First-principles data

crystal  symmetry  theory  remark  formation energy [eV per atom]
Mn-Fe-Zn compound MnFeZn4  P4/mmm  DFT (r2SCAN)  -  -0.03
zinc vanadium manganese oxide (Zn2V3MnO8)  R-3m  DFT (r2SCAN)  doubtful: it includes the strain energy of another functional's geometry  -2.24